{"compound": "MgSiH2F8", "space_group": "No. 2", "system": "orbitals: F H Mg Si", "method": "r2SCAN+rVV10", "E_exf [meV/Å^2]": 12.3, "proportion of fluorine s states at the top of the valence band of a free-standing single layer [%]": 0.0, "F p contribution to the monolayer valence band maximum [%]": 100, "proportion of hydrogen s states at the top of the valence band of a free-standing single layer [%]": 0.0, "proportion of magnesium s states at the top of the valence band of a free-standing single layer [%]": 0.0, "proportion of silicon s states at the top of the valence band of a free-standing single layer [%]": 0.0}
{"compound": "FeGaO2Cl2", "space_group": "P21", "method": "r2SCAN+U+rVV10", "E_exf [meV/Å^2]": 10.9, "exfoliation energy E_exf (dispersion term omitted) [meV/Å^2]": 2.2}
{"compound": "HfTiSe4", "space_group": "P2/m", "method": "optB86b-vdW", "E_exf [meV/Å^2]": 25.0}
{"compound": "Cr3O2Cl2", "space_group": "No. 12", "method": "r2SCAN+U+rVV10", "E_exf [meV/Å^2]": 15.9, "exfoliation energy E_exf (dispersion term omitted) [meV/Å^2]": 2.1}
{"compound": "PdV2Se6", "space_group": "C2/m", "method": "r2SCAN+rVV10", "E_exf [meV/Å^2]": 24.8}
{"compound": "LaCBr", "space_group": "No. 12", "method": "r2SCAN+rVV10", "E_exf [meV/Å^2]": 12.8}
{"compound": "SrSbSe2F", "space_group": "No. 129", "method": "rev-vdW-DF2", "E_exf [meV/Å^2]": 30.8, "depth of the highest occupied state below the vacuum level in an isolated layer [eV]": 5.08, "isolated-layer net areal moment density m/A [μB per nm²]": 0, "computed offset of the lowest direct gap above the band gap Eg in a free-standing single layer [eV]": 0.00, "computed band gap increase from bulk to freestanding monolayer [eV]": 0.08}
{"compound": "Mg(BH4)2", "space_group": "P-3m1", "system": "orbitals: B H Mg", "method": "r2SCAN+rVV10", "E_exf [meV/Å^2]": 8.5, "proportion of boron s states at the top of the valence band of a free-standing single layer [%]": 1, "B p contribution to the monolayer valence band maximum [%]": 52, "proportion of hydrogen s states at the top of the valence band of a free-standing single layer [%]": 46, "proportion of magnesium s states at the top of the valence band of a free-standing single layer [%]": 0.0, "B s-orbital character of the CBM in the freestanding monolayer [%]": 28}
{"compound": "ZrTi2S6", "space_group": "P-31m", "method": "optB86b-vdW", "E_exf [meV/Å^2]": 25.4}
{"compound": "MgAl2Te4", "space_group": "No. 166", "method": "r2SCAN+rVV10", "E_exf [meV/Å^2]": 13.8}
{"compound": "AcHCl2", "space_group": "P63/mmc", "method": "rev-vdW-DF2", "E_exf [meV/Å^2]": 11.2}
{"compound": "1T-manganese diselenide", "method": "r2SCAN+rVV10", "E_exf [meV/Å^2]": 20.8, "exfoliation energy E_exf (dispersion term omitted) [meV/Å^2]": 4.0}
{"compound": "NbNBr", "space_group": "No. 59", "method": "r2SCAN+rVV10", "E_exf [meV/Å^2]": 16.2}
{"compound": "α-tin monoxide", "method": "r2SCAN+rVV10", "E_exf [meV/Å^2]": 30.5}
{"compound": "GeAs", "space_group": "P3m1", "method": "r2SCAN+D4", "E_exf [meV/Å^2]": 20.0}
{"compound": "Lu2PI2", "space_group": "P-3m1", "method": "r2SCAN+rVV10", "E_exf [meV/Å^2]": 15.7}
{"compound": "InGaS3", "space_group": "No. 160", "system": "orbitals: Ga In S", "method": "r2SCAN+rVV10", "E_exf [meV/Å^2]": 21.7, "proportion of gallium s states at the top of the valence band of a free-standing single layer [%]": 0.0, "Ga p contribution to the monolayer valence band maximum [%]": 0.0, "proportion of indium s states at the top of the valence band of a free-standing single layer [%]": 0.0, "In p contribution to the monolayer valence band maximum [%]": 4, "proportion of sulfur s states at the top of the valence band of a free-standing single layer [%]": 0.0}
{"compound": "CuMnP2S6", "space_group": "No. 5", "method": "r2SCAN+rVV10", "E_exf [meV/Å^2]": 16.7}
{"compound": "Bi3Al2Te3I2Br7", "space_group": "No. 8", "method": "rev-vdW-DF2", "E_exf [meV/Å^2]": 24.7}
{"compound": "Re2Se3S", "space_group": "P-1", "method": "r2SCAN+rVV10", "E_exf [meV/Å^2]": 20.9}
{"compound": "Mg2H2O", "space_group": "No. 164", "system": "orbitals: H Mg O", "method": "r2SCAN+rVV10", "E_exf [meV/Å^2]": 16.1, "proportion of hydrogen s states at the top of the valence band of a free-standing single layer [%]": 84, "proportion of magnesium s states at the top of the valence band of a free-standing single layer [%]": 0.0, "proportion of oxygen s states at the top of the valence band of a free-standing single layer [%]": 0.0, "O p contribution to the monolayer valence band maximum [%]": 13, "H s-orbital character of the CBM in the freestanding monolayer [%]": 1}
{"compound": "PaCI", "space_group": "No. 129", "method": "r2SCAN+rVV10", "E_exf [meV/Å^2]": 18.7}
{"compound": "LiGeI3", "space_group": "R3m", "method": "r2SCAN+D4", "E_exf [meV/Å^2]": 12.0}
{"compound": "PbBi2Se4", "space_group": "No. 166", "method": "r2SCAN+rVV10", "E_exf [meV/Å^2]": 18.2}
{"compound": "SnSbTe", "space_group": "No. 156", "method": "r2SCAN+rVV10", "E_exf [meV/Å^2]": 29.2, "exfoliation energy E_exf (dispersion term omitted) [meV/Å^2]": 12.7}
{"compound": "indium oxyiodide (InOI)", "space_group": "No. 59", "method": "vdW-DF3-opt2", "E_exf [meV/Å^2]": 15.9}
{"compound": "CdCl2-type nickel dioxide", "method": "r2SCAN+rVV10", "E_exf [meV/Å^2]": 22.3}
{"compound": "Si2HBr", "space_group": "P3m1", "method": "optB86b-vdW", "E_exf [meV/Å^2]": 16.5}
{"compound": "B2S2O9", "space_group": "No. 5", "method": "r2SCAN+D4", "E_exf [meV/Å^2]": 12.5, "exfoliation energy E_exf (dispersion term omitted) [meV/Å^2]": 2.3}
{"compound": "lithium perchlorate (LiClO4)", "space_group": "No. 121", "method": "r2SCAN+rVV10", "E_exf [meV/Å^2]": 17.2}
{"compound": "AsTe2", "space_group": "No. 5", "method": "r2SCAN+rVV10", "E_exf [meV/Å^2]": 21.2}
{"compound": "Na2TeI6", "space_group": "No. 148", "method": "r2SCAN+rVV10", "E_exf [meV/Å^2]": 11.6}